Mn3MoNi12 in No. 123 was studied in r²SCAN, where its occupation n_4d per Mo atom equals 5.4, its barycentre of the filled part of the Mo 4d band referenced to the Fermi energy equals -3.65 eV, its occupation n_3d per Mn atom equals 5.7, its barycentre of the filled part of the Mn 3d band referenced to the Fermi energy equals -2.62 eV, its occupation n_3d per Ni atom equals 8.8 and its barycentre of the filled part of the Ni 3d band referenced to the Fermi energy equals -2.25 eV.
AuCaLaTe3 in No. 12 was studied in r2SCAN+rVV10, where its occupation n_5d per La atom equals 1.9, its occupation n_4f per La atom equals 0.2, its DOS-weighted average of E − E_VBM over occupied La 4f states equals -1.80 eV, its occupation n_5d per Au atom equals 9.8, its DOS-weighted average of E − E_VBM over occupied Au 5d states equals -4.20 eV and its occupation n_5s per Te atom equals 1.8.
La3Mg2Zn9 in No. 71 was studied in r²SCAN, where its occupation n_5d per La atom equals 3.1, its barycentre of the filled part of the La 5d band referenced to the Fermi energy equals -1.93 eV, its occupation n_4f per La atom equals 0.2, its barycentre of the filled part of the La 4f band referenced to the Fermi energy equals -1.24 eV, its occupation n_3d per Zn atom equals 10 and its barycentre of the filled part of the Zn 3d band referenced to the Fermi energy equals -7.31 eV.
Co2GaZr2 in No. 71 was studied in r²SCAN, where its occupation n_4d per Zr atom equals 3.1, its barycentre of the filled part of the Zr 4d band referenced to the Fermi energy equals -2.22 eV, its occupation n_3d per Co atom equals 7.8, its barycentre of the filled part of the Co 3d band referenced to the Fermi energy equals -2.24 eV, its occupation n_4s per Ga atom equals 1.2 and its barycentre of the filled part of the Ga 4s band referenced to the Fermi energy equals -7.23 eV.
ScInSeS in R3m was studied in r²SCAN, where its occupation n_3d per Sc atom equals 1.6, its occupation n_5s per In atom equals 1.7, its DOS-weighted average of E − E_VBM over occupied In 5s states equals -3.75 eV, its occupation n_5p per In atom equals 1.0, its occupation n_4p per Se atom equals 4.7 and its DOS-weighted average of E − E_VBM over occupied Se 4p states equals -3.16 eV.
Within r²SCAN, Ag2BaGa2Mg2 in No. 166 is found to have an occupation n_4p per Ga atom of 3.2 and a barycentre of the filled part of the Ga 4p band referenced to the Fermi energy of -1.73 eV.
Within r²SCAN, CoHfNiZn in No. 216 is found to have an occupation n_5d per Hf atom of 3.5, a barycentre of the filled part of the Hf 5d band referenced to the Fermi energy of -2.69 eV, an occupation n_3d per Co atom of 7.9, a barycentre of the filled part of the Co 3d band referenced to the Fermi energy of -2.17 eV, an occupation n_3d per Ni atom of 8.8 and a barycentre of the filled part of the Ni 3d band referenced to the Fermi energy of -2.27 eV.
Ba8Pd2Pt in No. 12 was studied in r²SCAN, where its occupation n_5p per Ba atom equals 6.0, its barycentre of the filled part of the Ba 5p band referenced to the Fermi energy equals -14.43 eV, its occupation n_4d per Pd atom equals 9.7, its barycentre of the filled part of the Pd 4d band referenced to the Fermi energy equals -2.75 eV, its occupation n_5d per Pt atom equals 9.5 and its barycentre of the filled part of the Pt 5d band referenced to the Fermi energy equals -3.09 eV.
Within r²SCAN, Au2CeEu in No. 11 is found to have an occupation n_5d per Ce atom of 2.2, a barycentre of the filled part of the Ce 5d band referenced to the Fermi energy of -2.32 eV, an occupation n_4f per Ce atom of 1.2, a barycentre of the filled part of the Ce 4f band referenced to the Fermi energy of -0.45 eV, an occupation n_5d per Eu atom of 1.6 and a barycentre of the filled part of the Eu 5d band referenced to the Fermi energy of -2.60 eV.
LaO6SbTi in No. 163 was studied in r²SCAN, where its occupation n_5d per La atom equals 1.0, its DOS-weighted average of E − E_VBM over occupied La 5d states equals -2.28 eV, its occupation n_4f per La atom equals 0.2, its DOS-weighted average of E − E_VBM over occupied La 4f states equals -1.20 eV, its occupation n_3d per Ti atom equals 1.9 and its DOS-weighted average of E − E_VBM over occupied Ti 3d states equals -2.56 eV.
Within r2SCAN+U, F6LiMoRb2 in No. 225 is found to have an occupation n_4p per Rb atom of 6.0, a DOS-weighted average of E − E_VBM over occupied Rb 4p states of -9.30 eV, an occupation n_4d per Mo atom of 3.9, a DOS-weighted average of E − E_VBM over occupied Mo 4d states of -2.48 eV, an occupation n_2p per F atom of 5.7 and a DOS-weighted average of E − E_VBM over occupied F 2p states of -4.00 eV.
AgAu3Ba2 in No. 69 was studied in r²SCAN, where its occupation n_5p per Ba atom equals 6.0, its barycentre of the filled part of the Ba 5p band referenced to the Fermi energy equals -14.11 eV, its occupation n_4d per Ag atom equals 9.9, its barycentre of the filled part of the Ag 4d band referenced to the Fermi energy equals -4.99 eV, its occupation n_5d per Au atom equals 9.8 and its barycentre of the filled part of the Au 5d band referenced to the Fermi energy equals -4.47 eV.
Bi8Te3 in No. 166 was studied in r2SCAN+rVV10, where its occupation n_6s per Bi atom equals 1.9, its barycentre of the filled part of the Bi 6s band referenced to the Fermi energy equals -11.03 eV, its occupation n_6p per Bi atom equals 3.0, its barycentre of the filled part of the Bi 6p band referenced to the Fermi energy equals -2.93 eV, its occupation n_5s per Te atom equals 1.9 and its barycentre of the filled part of the Te 5s band referenced to the Fermi energy equals -11.62 eV.
GaZnZr2 in No. 11 was studied in r²SCAN, where its occupation n_4p per Ga atom equals 2.8 and its barycentre of the filled part of the Ga 4p band referenced to the Fermi energy equals -2.18 eV.
Within r2SCAN+rVV10, Ta2TeSe3 in P-6m2 is found to have an occupation n_4p per Se atom of 4.4 and a barycentre of the filled part of the Se 4p band referenced to the Fermi energy of -3.20 eV.
As2Ni3Zr in No. 12 was studied in r²SCAN, where its occupation n_4p per As atom equals 3.8 and its barycentre of the filled part of the As 4p band referenced to the Fermi energy equals -5.22 eV.